Simulation summary

compound  space group  theory  remark  ω_max(Γ) [cm-1]
ordered HfS0.5Se0.5Te  Pm  r²SCAN+D3(BJ)  without LO-TO splitting  276